When a (111)-oriented surface of Mn2FeB2 (space group P4/mbm) is calculated with DFT-r2SCAN, the surface energy is 2.90 J/m².
When barium hafnium sulfide (BaHfS3) (space group Pnma) is calculated with r2SCAN+SOC, the undoped conductivity over relaxation time (a, 900 K) is 0.0013 ×10¹⁸ per Ω m s, the undoped conductivity over relaxation time (b, 900 K) is 0.0017 ×10¹⁸ per Ω m s and the undoped conductivity over relaxation time (c, 900 K) is 0.0012 ×10¹⁸ per Ω m s.
When Y5Sb4Se (space group Immm) is calculated with r2SCAN+rVV10, the width of hyperbolic range is 0.00 eV and the mean interband ε2 from 800 to 2500 nm is 3.2.
When CsCaHCl2 (space group P4/mmm) is calculated with r2SCAN+rVV10, the field gradient Vzz (Cl) is 3.32 ×10²¹ V/m², the field gradient's asymmetry (Cl) is 0.44, the quadrupole coupling size (Cl) is 6.57 MHz and the highest NQR line (Cl) is 3.39 MHz.
We ran DFT-r2SCAN on an interstitial hydrogen atom in HfCoSn (space group P-62m) and found that its binding energy of one added H atom is 0.35 eV, its volume that one added H atom takes up is -0.1 Å³ and its change of the cell's net moment with one H atom added is 0.00 μB.
When MgAl5O8 (space group F-43m) is calculated with DFT-r2SCAN, the shear modulus is 67 GPa and the Young's modulus is 180 GPa.
We ran r2SCAN, at 300 K with vibrations on FeCo3 (space group Fm-3m) and found that its volume at 300 K with vibrations by r2SCAN is 11.28 Å³ per atom.
We ran r2SCAN+rVV10 on C2H5N3NaO4PS (space group P-1) and found that its calculated least direct gap is 4.06 eV.
When terbium calcium oxyborate (Ca4TbO(BO3)3) (space group Cm) is calculated with DFT-r2SCAN (remark: signs depend on the cell's orientation), the piezoelectric strain coefficient (d11) is 1.7 pC/N, the piezoelectric strain coefficient (d12) is 3.3 pC/N, the piezoelectric strain coefficient (d13) is -3.5 pC/N, the piezoelectric strain coefficient (d15) is 5.5 pC/N, the piezoelectric strain coefficient (d24) is 8.2 pC/N and the piezoelectric strain coefficient (d26) is 11.2 pC/N.
We ran DFT-r2SCAN on tribarium tungstate (Ba3WO6) (space group R-3) (remark: without LO-TO splitting) and found that its top optical phonon is 767 cm⁻¹.
We ran r2SCAN+rVV10 with HSE06 band edges on substitutional strontium on the silver site in K5AgO2S (space group P4/mmm) and found that its unpaired electrons (charge +1) is 0.00 and its unpaired electrons (charge 0) is 1.
We ran DFT-r2SCAN on CaAg9Bi2 (space group R-3m) and found that its field gradient Vzz (Ca) is 0.59 ×10²¹ V/m², its field gradient's asymmetry (Ca) is 0.00, its quadrupole coupling size (Ca) is 0.585 MHz, its highest NQR line (Ca) is 0.125 MHz, its field gradient Vzz (Bi) is -16.2 ×10²¹ V/m² and its field gradient's asymmetry (Bi) is 0.00.
When Li4CuNi3(PO4)4 (space group Pm) is calculated with r2SCAN+U, the bulk modulus is 106 GPa.
When LaFeGe2O7 (space group P21/c) is calculated with r2SCAN+U, the largest atomic moment is 3.90 μB, the magnetisation is 0.00 T and the lead of parallel spins over the best other order is -5 meV per magnetic atom.
We ran DFT-r2SCAN on CaCu3Ga2 (space group Cmcm) and found that its interband ε2 (3 eV) is 11 and its interband ε2 (5 eV) is 5.6.
We ran DFT-r2SCAN on chalcopyrite magnesium germanium phosphide (absolute temperature 300 K) and found that its median free path (heat carriers) is 200 nm, its median speed (heat carriers) is 3.2 km/s and its median lifetime (heat carriers) is 54 ps.
When CdCrO3 (space group P-1) is calculated with r2SCAN+U, the nearest neighbours (Cr–O) is 1.81 Å and the nearest neighbours (Cd–O) is 2.20 Å.
We ran DFT-r2SCAN on a (100)-oriented surface of Bi2Cu3O8 (space group P21/c) (outermost layer O, subsurface O and Bi) and found that its outer atoms move out from slab middle (O) is -0.07 Å.
We ran HSE06+SOC on electrons in LiP5 (space group Pna21) and found that its highest power factor over relaxation time (300 K) is 13 ×10¹⁰ W/(m K² s), its highest power factor over relaxation time (600 K) is 30 ×10¹⁰ W/(m K² s) and its highest power factor over relaxation time (900 K) is 48 ×10¹⁰ W/(m K² s).
We ran DFT-HSE06 on NdBiSbO4I (space group I4/mmm) and found that its net moment is 0.38 μB per atom.
When Hf2ZrIrN (space group Cmcm) is calculated with r2SCAN+rVV10, the volume is 16.4 Å³ per atom.
We ran MACE-MPA-0 (machine-learned potential) on Li2PdZnO4 (space group P2/m) and found that its volume is 9.8 Å³ per atom.
When ThH2Cl2 (space group R-3m) is calculated with DFT-HSE06, the calculated band gap is 3.84 eV.
We ran r2SCAN with HSE06 band edges on ZnTe(110) contacted by EuSi2 (remark: this method failed a lab check: a barrier's change between two contacts on one III–V crystal; this method failed a lab check: a barrier's change between two nitrides or other such compounds on Si or Ge) and found that its electron barrier is 0.666 eV and its hole barrier is 1.29 eV.
We ran r2SCAN+rVV10 on C18H20N2NiO4 (space group P-1) and found that its electrons per atom (filled shells, N 2p) is 3.2, its band centre from the valence band top (filled shells, N 2p) is -6.60 eV, its electrons per atom (filled shells, H 1s) is 0.6, its band centre from the valence band top (filled shells, H 1s) is -6.10 eV, its electrons per atom (filled shells, Ni 3d) is 8.5 and its band centre from the valence band top (filled shells, Ni 3d) is -1.56 eV.
When SrMg6Au4 (space group P-6m2) is calculated with DFT-r2SCAN, the shear modulus is 22.4 GPa, the Young's modulus is 60.3 GPa, the Poisson ratio is 0.34, the density is 7.32 g/cm³, the hydrostatic bulk modulus is 64.6 GPa and the universal anisotropy index is 0.31.
We ran DFT-HSE06 on substitutional manganese on the mercury site in beta-mercury sulfide (space group F-43m) (site fraction 1/16) (remark: doubtful: it includes the strain energy of another functional's geometry) and found that its substitution energy is -1.83 eV.
We ran r2SCAN+rVV10 with HSE06 band edges on substitutional manganese on the magnesium site in ordered MgTe0.5S0.5 (space group P3m1) (Wyckoff site 1b, x = 1/3, y = 2/3, z = 0.44) and found that its zero phonon line (electron capture at charge +1) is 2.19 eV, its relaxation energy (electron capture at charge +1) is 0.24 eV, its mean phonon energy (electron capture at charge +1) is 31 meV and its emission peak if radiative (electron capture at charge +1) is 1.95 eV.
When CoAgZn6 (space group P-6m2) is calculated with DFT-r2SCAN, the volume is 13.8 Å³ per atom.
We ran DFT-r2SCAN on TiGaRuIr (space group R-3m) (SL with (m, n) = (2, 2)) and found that its density is 12.12 g/cm³, its mean distance to the nearest neighbour is 2.604 Å, its lattice constant a is 4.293 Å, its lattice constant c is 21.17 Å, its mean distance from Ga to its 8 nearest neighbours is 2.643 Å and its mean distance from Ti to its 8 nearest neighbours is 2.628 Å.
We ran r2SCAN+rVV10 on C19H15NOS2 (space group P21) and found that its energy above hull is 183 meV/atom, its cohesive energy is 5.18 eV/atom and its density is 1.45 g/cm³.
We ran DFT-r2SCAN on CrAl14 (space group P42/mnm) and found that its mean Bader basin volume (Cr) is 16.6 Å³ and its mean Bader basin volume (Al) is 15.8 Å³.